Computed values

formula & symmetry & theory & result \\
\hline
Hf2 Nb1 Si2 & P4/mbm & r²SCAN & Fermi-level density of states g(E$_F$) in the presence of SOC 0.34 per eV per atom; E$_{coh}$ (SOC) 6.40 eV/atom \\
HfMn6Ga2Sn4 & P6/mmm & r²SCAN & Fermi-level density of states g(E$_F$) in the presence of SOC 0.51 per eV per atom \\